First-principles data

Compound	Symmetry	Case	Functional	VBM depth below vacuum [eV]
Na3In2(PO4)3	C2/c	(100) surface, ending in O over O and Na3P, from the bulk band edges	HSE06	8.4
SrCa3IrO6	C2	(11-1) surface, ending in Sr over CaO2, from the bulk band edges	HSE06	3.5
KVP₂S₇	No. 5	(001)-oriented surface, half a layer of K termination above S, from the bulk band edges	r2SCAN	4.7
SrYBS4	P21/m	(010) surface, ending in S over SrYBS2, from the bulk band edges	HSE06	6.2
Sn₅TeSe₄	No. 79	(100)-oriented surface, half a layer of SnTe termination above SnSe, from the bulk band edges	HSE06	4.4
calcium aluminum phosphide (Ca₃AlP₃)	No. 176	(0001)-oriented surface	r2SCAN	4.8
barium silver bismuth telluride (BaAgBiTe₃)	No. 11	(010)-oriented surface, t_film = 9.0 Å	r2SCAN	4.8
Ga₂Si₂O₇	No. 15	(10-1)-oriented surface	r2SCAN	8.6
SrCaAuBi intermetallic	No. 216	(331)-oriented surface, half a layer of Au termination above Sr, from the bulk band edges	r²SCAN+rVV10	3.1
potassium gallium oxide (KGaO₂)	No. 61	(011)-oriented surface	r2SCAN	3.4
nickel chromium oxide (NiCrO₄)	No. 63	(010)-oriented surface, 2 O termination above Cr, from the bulk band edges	HSE06	9.4
Ca₂Ge₇O₁₆	No. 117	(100)-oriented surface, O termination above O and Ge, from the bulk band edges	r2SCAN	8.1
HfAl4C4	P-3m1	(0001) surface	r2SCAN	4.1
chalcopyrite GaAlAs₂	-	(102)-oriented surface, GaAlAs₂ termination above GaAlAs₂, from the bulk band edges	HSE06	5.6
lanthanum chromium nitride (La₂CrN₄)	No. 62	(100)-oriented surface, La termination above 2 N, N, Cr and LaN, from the bulk band edges	HSE06	4.6
SnGe₂Si	No. 122	(110)-oriented surface, Ge termination above SnSi, from the bulk band edges	r2SCAN	4.7
lanthanum tin selenide (LaSnSe)	No. 129	(100)-oriented surface, t_film = 4.2 Å	HSE06	5.0
indium gallium antimonide (In₂GaSb₃)	No. 44	(010)-oriented surface, t_film = 13.5 Å	LDA	4.5
barium hafnium oxide (BaHf₂O₅)	No. 12	(100)-oriented surface, O termination above BaO, from the bulk band edges	r2SCAN	6.7
titanite-type CaAlTaO₅	-	(001)-oriented surface, half a layer of CaAlO termination above O, from the bulk band edges	r2SCAN	7.0
double perovskite Ca₂FeSbO₆	-	(10-1)-oriented surface, 2 O termination above O, from the bulk band edges	HSE06	6.9
Sc₃SbO₇	No. 20	(110)-oriented surface, half a layer of O termination above 2 O, O, Sc₂Sb₂, O, 2 O, 2 O and O, from the bulk band edges	HSE06	7.8
indium aluminum arsenide (InAl₂As₃)	No. 9	(010)-oriented surface, t_film = 18.5 Å	r2SCAN	5.4
Ba₂InSn intermetallic	No. 11	(001)-oriented surface, Ba termination above In, from the bulk band edges	HSE06	1.9